Calculated properties

MgHg2Zn3Te6 (P3m1), In substituting for Hg (site 2 of 2), 1 in 8 by DFT (r2SCAN) (remark: doubtful) => substitutional energy 0.21 eV